Simulation summary

We ran r²SCAN, harmonic on Ge7Ir3 [Im-3m] and found that its highest lattice vibrational frequency from the r2SCAN meta-GGA is 282 1/cm, its ω_min at cell-doubling q-points (r2SCAN, negative if imaginary) is 67 1/cm, its upper bound over lower bound of the lowest forbidden phonon frequency range (DFT-r2SCAN, 1 if there is none) is 1, its RMS displacement of Ge along one axis at 0 K (r2SCAN) is 0.0383 Å, its mean vibration frequency of germanium atoms with the r²SCAN meta-GGA is 180 1/cm and its ⟨F⟩_Ge (r²SCAN) is 151 N/m.